First-principles data

r²SCAN+rVV10 run on ordered W0.75Mo0.25SeTe in Pmm2, No. 25 (remark: without LO-TO splitting) finished: maximum zone-center phonon frequency (no LO-TO splitting) = 315 cm^-1
r²SCAN run on Nb4Fe2C in Fd-3m finished: formation energy = -0.24 eV per atom
r²SCAN run on Ra2ScNbO6 in Fm-3m, No. 225 finished: mean Bader atomic volume of radium = 24.0 Å^3, mean Bader atomic volume of scandium = 8.5 Å^3, mean Bader atomic volume of niobium = 8.9 Å^3, mean Bader atomic volume of oxygen = 13.2 Å^3
r²SCAN+rVV10 run on LaPtPO in P-1 finished: mean atomic volume = 18.2 Å^3/atom
r²SCAN run on Cr5CoIr6 in Immm finished: ρλ figure of merit along the worst transport axis = 20.3 ×10⁻¹⁶ Ω m²
r²SCAN with HSE06 band edges run on SrCa5O6 in C2/m, No. 12, nitrogen on the oxygen site, site 4i at 0.26 0 0.74 (remark: further charges may be stable) finished: (3+/+) defect level below the bottom of the conduction band = 4.70 eV, (+/0) defect level above the top of the valence band = 1.08 eV, donor ionization energy (+/0) = 4.11 eV, acceptor ionization energy (0/-) = 2.56 eV, (0/-) defect level below the bottom of the conduction band = 2.64 eV
r²SCAN+rVV10 run on ZnBeTe2 in Pmn21, No. 31 finished: B/G ratio = 1.75, vl = 4.25 km/s, shear-wave speed cs = 2.42 km/s, Debye sound velocity vD = 2.69 km/s, ΘD = 274 K, glass limit of κ_lat = 0.59 W/m·K
r²SCAN run on Hf2ZrC2N in P3m1, (11-20) surface, 9.8 Å film finished: mean distance to the closest neighbouring atom = 2.187 angstrom, geometric slab thickness excluding atomic radii = 8.117 angstrom, separation of the closest pair of atoms = 2.116 angstrom
r²SCAN run on Na2Zn2O3 in P43212, No. 96 finished: r2SCAN band gap without spin-orbit coupling = 1.80 eV
WC run on MgRuIrSn in F-43m finished: density of states N(E) averaged over approximately EF ± 0.2 eV = 0.380 states/eV per atom, avg. Fermi velocity vF = 6.819 10⁵ m/s
r²SCAN run on Sc2GeC in P63/mmc, No. 194 finished: formation energy = -0.75 eV per atom
r²SCAN+rVV10 run on Ba2GaSbS5 in Pnma, No. 62 finished: E_above_hull = 0.0 meV atom⁻¹, atomisation energy per atom = 4.38 eV per atom, crystallographic density Dx = 4.31 g/cc, SOC-corrected formation energy = -1.527 eV per atom
HSE06+D3 run on ScSiS3 in P-31m, No. 162 finished: calculated minimum direct energy gap = 1.992 eV, Hill shear modulus = 15.99 GPa, E_VRH = 40.18 GPa, single-crystal elastic constant C11 = 119.7 GPa, single-crystal elastic constant C12 = 27.70 GPa, single-crystal elastic constant C13 = 4.47 GPa
r²SCAN+U run on PbMn(PO4)2 in C2/m finished: compression modulus = 84 GPa
r²SCAN shifted to the HSE06 gap run on LiPbScO4 in Imma, No. 74 finished: calculated absorption onset relative to the band gap = 0.32 eV, lowest photon energy with direct absorption coefficient α_dir ≥ 10 μm⁻¹ = 3.96 eV, α_dir(589 nm) = 0.00 per μm, ideal solar cell efficiency η (thickness L = 0.5 μm, direct absorption) = 5.7 %
r²SCAN run on Ba2NH in P-3m1, No. 164 finished: frequency of the lowest Γ-point optical mode (negative values denote imaginary frequencies) = 75.75 cm^-1
PBEsol+DMFT at 600 K with a fixed double counting, paramagnetic run on Ti3WMo2B4 in Amm2, No. 38, double counting: fixed, bands: pbesol, kelvin: 600 finished: charge gap of the paramagnetic DMFT solution = 0.0 eV, m*/m_band (DMFT) = 1.10, DMFT Sommerfeld coefficient Cel/T per formula unit = 6.3 mJ/(mol K²), largest long-lived local moment of the paramagnet along a single axis from dynamical mean-field theory = 0.10 μ_B, maximum DMFT instantaneous local moment √⟨m_z²⟩ = 1.72 μ_B
r²SCAN run on Cs2SiB4O9 in C2, No. 5 (remark: without LO-TO splitting) finished: maximum zone-center phonon frequency (no LO-TO splitting) = 1410 cm^-1
HSE06+SOC run on RuBi4I2 in I4/m, electrons finished: S at carrier concentration 1e+18 cm⁻³ and T = 900 K = -422 uV/K, S at carrier concentration 1e+19 cm⁻³ and T = 900 K = -449 uV/K, S at carrier concentration 1e+20 cm⁻³ and T = 900 K = -270 uV/K, S at carrier concentration 1e+21 cm⁻³ and T = 900 K = -85 uV/K
r²SCAN+SOC run on ordered Rb0.5Li0.5NH2 in Pnma, No. 62, electrons as charge carriers finished: S at carrier concentration 1e+18 cm⁻³ and T = 300 K = -400 uV/K, S at carrier concentration 1e+19 cm⁻³ and T = 300 K = -209 uV/K, S at carrier concentration 1e+20 cm⁻³ and T = 300 K = -68 uV/K
r²SCAN run on Bi2InO4F in C2/m, No. 12 finished: crystallographic density Dx = 9.08 g/cc, decomposition energy ΔEd (compound minus competing phases) = 51 meV atom⁻¹, atomisation energy per atom = 4.06 eV per atom
r²SCAN run on SrAu5Si2 in Immm, No. 71 finished: interband contribution to ε2 at 3 eV = 9.3, interband contribution to ε2 at 5 eV = 6.0
HSE run on hexagonal HoH3, electrons as charge carriers finished: S at carrier concentration 1e+18 cm⁻³ and T = 900 K = 8 uV/K, S at carrier concentration 1e+19 cm⁻³ and T = 900 K = -106 uV/K, S at carrier concentration 1e+20 cm⁻³ and T = 900 K = -141 uV/K
r²SCAN+SOC run on LaZn2PN4 in I-42m, No. 121, electrons as charge carriers finished: maximum power factor divided by relaxation time at 300 K = 2.3 ×10¹⁰ W/(m K² s), maximum power factor divided by relaxation time at 600 K = 6.2 ×10¹⁰ W/(m K² s), maximum power factor divided by relaxation time at 900 K = 11 ×10¹⁰ W/(m K² s)
r²SCAN run on YPd4Sn in Pbam, No. 55 finished: mean net atomic charge of Y from Bader analysis = 1.82 e, mean net atomic charge of Pd from Bader analysis = -0.58 e, mean net atomic charge of Sn from Bader analysis = 0.50 e
r²SCAN run on Li3Dy2TmSe6 in C2/m, No. 12 finished: Li–Se nearest-neighbor distance = 2.82 angstrom, Tm–Se nearest-neighbor distance = 2.82 angstrom, Dy–Se nearest-neighbor distance = 2.85 angstrom
r²SCAN+rVV10 run on LaAuBi2 in P4/nmm, No. 129 finished: Au–Bi nearest-neighbor distance = 2.96 angstrom, nearest-neighbour Bi–Bi distance = 3.30 angstrom, La–Au nearest-neighbor distance = 3.35 angstrom
r²SCAN run on BaAg2 in P6/mmm, No. 191 finished: intensity reflection coefficient at 450 nm = 52 %, intensity reflection coefficient at 550 nm = 58 %, intensity reflection coefficient at 633 nm = 59 %, intensity reflection coefficient at 650 nm = 59 %
GGA-PBEsol run on hexagonal Pd2Ge finished: cell length a = 6.714 angstrom, c-axis length = 3.389 angstrom; vs experiment: a = 6.67 Å (C22)
r²SCAN+rVV10 run on GeS in P3m1, No. 156, at 300 K finished: lattice thermal conductivity κL of an individual 100 nm crystallite along the a axis = 8.9 W/m·K, intragrain lattice thermal conductivity along b for a grain size of 100 nm = 8.9 W/m·K, lattice contribution to the thermal conductivity along c within one grain of size 100 nm = 2.1 W/m·K
r²SCAN+SOC run on Ca3C3Cl2 in Cmcm, No. 63 finished: r2SCAN-calculated gap including spin-orbit effects = 1.54 eV
r²SCAN+rVV10 run on TlGdTe2 in R-3m, No. 166 finished: vibrational free energy F_vib at T = 50 K = 13 meV atom⁻¹, vibrational free energy F_vib at T = 100 K = 3 meV atom⁻¹, vibrational free energy F_vib at T = 200 K = -33 meV atom⁻¹, vibrational free energy F_vib at T = 298 K = -81 meV atom⁻¹, vibrational free energy F_vib at T = 600 K = -271 meV atom⁻¹, vibrational free energy F_vib at T = 1000 K = -585 meV atom⁻¹